SrNiRuB2 (space group I-4m2) by DFT (r2SCAN) -> real part of the dielectric function at 633 nm 1.4, imaginary dielectric function ε2(633 nm) 15